Calculated properties

Task: estimate the r2SCAN result for NiIr3 (space group Pm-3m) (remark: doubtful).
Answer: total spin moment per formula unit 2.17 μB

Q: What does r2SCAN give for CrFePd6 (space group P4/mmm) (remark: other calculations of this phase find no net moment)?
A: The net magnetic moment per formula unit is 8.15 μB.

Task: estimate the HSE06 result for ZrFeSb (space group P63mc) (remark: other calculations of this phase find no net moment).
Answer: total spin moment 1.95 μB per formula unit

Q: What does AM05 give for Co5Pd3Si2Ge2 (space group Pmm2) (remark: another spin order may be lower)?
A: The magnetic moment per formula unit is 1.51 μB.